First-principles data

At the SCAN+rVV10 level, CaMgP4Pb2 (I-42m) (remark: doubtful: it includes the strain energy of another functional's geometry) shows a ΔE relative to the I-4 configuration of 25.35 meV/atom.

According to r²SCAN with HSE06 band edges, a La-for-Hg substitution in HgRh2Se4 (Fd-3m) (remark: further charges may be stable) has a (+1/0) charge transition level above the VBM of 0.94 eV and a (+1/0) charge transition level below the CBM of 0.01 eV.

According to r2SCAN meta-GGA, Mg2ZrRh4Ge (P4/mmm) has a wavelength of the reflectance dip of 690 nm and a R_min at the reflectivity dip of 50 %.

According to r2SCAN meta-GGA, a dilute O-for-N substitution in antiperovskite manganese copper nitride (Pm-3m) has a solution energy E_sol at solute saturation of 1.19 eV and a solute relaxation volume of 1.4 Å³ per solute atom.